hybrid DFT (HSE06) gives a Ba substitutional on Cs (Ba(Cs)) in Cs2CuAuBr6 (cesium copper gold bromide) (space group I4/mmm, no. 139) (1/8 substitution) a calculated widest gap near the Fermi level of 1.998 eV and a calculated gap between filled and empty levels of 0.000 eV.
r2SCAN + SOC gives NiMnPdS4 (nickel manganese palladium sulfide) (space group Imma, no. 74) an orbital moments (spins along a, Pd) of -0.001 μB.